Simulation summary

* MnCoNi6 (P4/mmm): PET-OMat-S (machine-learned potential) unit cell volume 88.58 Å³, number of atoms in the cell 8
* HfTiSi2C4 (P3m1): vdW-DF-cx unit cell volume (8 atoms) 99.90 Å³
* LiPt7 (Fm-3m): DFT-r2SCAN unit-cell volume 474.0 Å³, number of atoms in the cell 32
* BaSr5SSe3Te2 (Cm): DFT-r2SCAN unit cell volume (24 atoms) 803.0 Å³
* Zr2MgAl (Cmmm): MS-PBEl volume of the unit cell 165.2 Å³, number of atoms in the cell 8, volume per atom 20.65 Å³
* HfMoO5 (Pbcn): r2SCAN+rVV10 unit-cell volume (56 atoms) 651.8 Å³, volume per atom 11.64 Å³
* BaRhAl4Si2 (P4/mmm): rev-vdW-DF2 unit-cell volume (8 atoms) 153.7 Å³
* BiMnVO5 (P-1): DFT-r2SCAN cell volume (Z = 2) 223.7 Å³, volume per atom 13.98 Å³
* W (tungsten): DFT-PBE unit-cell volume (2 atoms) 32.24 Å³, volume per atom 16.12 Å³
* CaPbO2S (P4mm): SevenNet-l3i5 (machine-learned potential) cell volume V 95.72 Å³, number of formula units Z 1
* fluorite-type magnesium fluoride: DFT (LDA) unit cell volume (Z = 4) 114.5 Å³
* Sb2S3 (antimony(III) sulfide) (P21/m): r2SCAN+rVV10 unit-cell volume 251.9 Å³, number of atoms in the cell 10
* HfSnGe2O8 (I-4m2): DFT-PBE volume of the conventional unit cell (24 atoms) 287.9 Å³
* TiWO5 (Amm2): PET-MAD-S 1.6 (machine-learned potential) cell volume (Z = 2) 180.3 Å³
* Sc3Te4 (Cmmm): DFT-r2SCAN volume of the unit cell (14 atoms) 399.6 Å³
* NaPtPaS3 (Cmcm): DFT-r2SCAN volume of the conventional unit cell 517.2 Å³, number of formula units Z 4
* Ta (tantalum metal) (Im-3m): DFT-PBEsol unit cell volume 35.40 Å³, number of atoms in the cell 2
* SrInGaAs2 (P63mc): DFT-r2SCAN volume of the unit cell (Z = 2) 264.8 Å³
* Ac4BiO4Br (C2/m): r2SCANh cell volume V (20 atoms) 496.2 Å³, volume per atom 24.81 Å³
* Pd2Zn3 (R-3m): DFT-r2SCAN unit cell volume (hexagonal axes, Z = 3) 210.6 Å³, volume per atom 14.04 Å³
* Bi2Se3 (bismuth triselenide) (R-3c): optPBE-vdW cell volume (hexagonal axes, Z = 6) 975.0 Å³
* Na3K3Zn2NiO6 (P31m): DFT-PBEsol unit cell volume 297.5 Å³, number of atoms in the cell 15, volume per atom 19.84 Å³
* Rb2VF4 (I4/mmm): DFT-PBEsol unit-cell volume (Z = 2) 234.2 Å³
* B2 PdIn: DFT-PBEsol unit cell volume 34.24 Å³, number of formula units Z 1
* ScInN2 (Pmmn): RPBE unit-cell volume 100.7 Å³, number of formula units Z 2
* TaWNb2Si4P4 (I4mm): DFT-HSE06 volume of the unit cell (Z = 2) 352.8 Å³, volume per atom 14.70 Å³
* ZrVN (P4/nmm): DFT-r2SCAN conventional cell volume 76.50 Å³, number of formula units Z 2, volume per atom 12.75 Å³
* Ag2HgTiS4 (Pmn21): r2SCAN+rVV10 unit cell volume (Z = 2) 368.0 Å³
* Pd5AuSi (P4/mmm): DFT-r2SCAN unit cell volume 107.9 Å³, number of atoms in the cell 7
* Ba16LaCu7TaTe7O48 (Cmmm): r2SCAN+U unit cell volume (Z = 2) 2242 Å³
* TaCrCo (Amm2): DFT-PBE cell volume V (24 atoms) 317.0 Å³
* Li3SbS4 (lithium thioantimonate) (Pmn21): DFT-PBE unit-cell volume 358.2 Å³, number of atoms in the cell 16